DFT results

Compound  Method  Work of separation [J/m²]  Shortest distance across [Å]  Interface dipole [eV]
MgCl₂ (0001) grown on BaMg₂Sb₂ (0001)  r2SCAN+rVV10  0.177  3.29  -0.495